Computed values

According to vdW-DF3-opt2, Ti2LaBaN5 (P4/mmm) has a conventional cell volume (9 atoms) of 127.8 Å³.

At the PET-OMAD-S (machine-learned potential) level, NbTiC2 (P4/mmm) shows a volume of the conventional unit cell of 41.96 Å³ and a number of atoms in the cell of 4.